Pnma LaLuO3(100) on Fm-3m Al(110)
functional: r²SCAN+rVV10
remark: this method missed its lab check
electronic permittivity of the film along the normal: 4.44